Computed values

Within PBEsol+DMFT, RhSn2 (space group Fm-3m) is found to have a γel of 2.736 mJ/(mol K²).
Within PBEsol+DMFT, HfNb2WSi2 (space group Fmm2) is found to have a γel of 7.602 mJ/(mol K²).
ScTi3 (space group P63/mmc) was studied in PBEsol+DMFT, where its γel equals 11.008 mJ/(mol K²).
WMo2O8 (space group P-3m1) (+1% biaxial strain in the (001) plane) was studied in PBEsol+DMFT, where its γel equals 8.50 mJ/(mol K²).
Within PBEsol+DMFT, Hf5Fe4Al (space group P4/mmm) is found to have a γel of 30.31 mJ/(mol K²).
Within PBEsol+DMFT, Sr2Fe2CP2 (space group C2/m) is found to have a γel of 13.062 mJ/(mol K²).
La2RuLi3 (space group R-3m) was studied in PBEsol+DMFT, where its γel equals 5.958 mJ/(mol K²).
Pt4NiAl2Si3 (space group Amm2) was studied in PBEsol+DMFT, where its γel equals 7.16 mJ/(mol K²).